DFT results

Formula  Space group  Theory  V/N [A^3/atom]
Ce3 Hf1 O8  Pm-3m, cubic  r²SCAN  12.7
NbVSi4  P2  r²SCAN  13.6
As4 Hf2 Ni4 Ti1  Pm, monoclinic  r²SCAN  15.4
O2 Pd1 Si1  P63/mmc, hexagonal  r²SCAN  13.4